vdW-DF3-opt2 predicts that Na2PbBr4 [C2/m] (remark: doubtful: it includes the strain energy of another functional's geometry) has a formation energy of -1.46 eV/atom.
r2SCAN+rVV10 predicts that K2YUTe4 [P2/m] has a hole mass (along b) of 1.1 m_e.
HSE06+BSE predicts that BaB2SiO6 [R-3] has a binding energy of the lowest direct exciton of 1.190 eV and a refractive index at 589 nm with excitons of 1.818.
DFT (r2SCAN) predicts that Sc2Rh3Si [R-3m] has a mean Bader charge (Sc) of 1.58 e, a mean Bader charge (Rh) of -1.17 e and a mean Bader charge (Si) of 0.36 e.
DFT (r2SCAN) gives ordered TiFeRuGa0.5Al0.5 [P-4m2] a density of 7.85 g/cm³.
DFT (r2SCAN) gives Cu3Zn(OH)6Cl2 [R-3m] a highest phonon frequency of 3541 cm-1, a highest longitudinal phonon frequency at gamma of 3541 cm-1, a mean phonon frequency of 762 cm-1, a Debye temperature of the mean phonon frequency of 1461 K, a widest phonon gap of 2457 cm-1 and a zero point energy of 141.7 meV/atom.
N12 predicts that ZnAuAg3 [Cm] (Cm order with 56% unlike pairs) (remark: doubtful: it includes the strain energy of another functional's geometry) has an energy relative to the Cm order with 100% unlike pairs of 10.42 meV/atom.
r2SCAN+rVV10 predicts that amorphous Te63Sb19Ge18 (remark: a learned potential made the glass; its conductivities tend to be high) has a Cahill-Pohl minimum thermal conductivity at 300 K of 0.25 W/(m K), a Cahill-Pohl minimum thermal conductivity at high temperature of 0.25 W/(m K), a longitudinal speed of sound of 2.31 km/s and a transverse speed of sound of 1.22 km/s.
DFT (r2SCAN) gives a carbon–fluorine defect pair (C_{O}–F_{i}) in monoclinic HfO2 [P21/c] (remark: C_O–F_i(+3) can rearrange into a lower defect; C_O–F_i can rearrange into a lower defect) a metastable transition level above valence band (+3/+2) of 2.04 eV.
DFT (r2SCAN) predicts that ZnWO3F2 [Cmcm] has a r2SCAN gap without the coupling of 3.90 eV.
DFT (r2SCAN) predicts that Y3Au2Zn4 [C2/m] has an elastic constant (C11) of 126 GPa, an elastic constant (C12) of 68.6 GPa, an elastic constant (C13) of 58.4 GPa, an elastic constant (C22) of 160 GPa, an elastic constant (C23) of 70.2 GPa and an elastic constant (C33) of 119 GPa.
DFT (r2SCAN) gives MnRh2IrS8 [P2/m] a nearest neighbours (Mn–S) of 2.25 Å, a nearest neighbours (Ir–S) of 2.34 Å and a nearest neighbours (Rh–S) of 2.35 Å.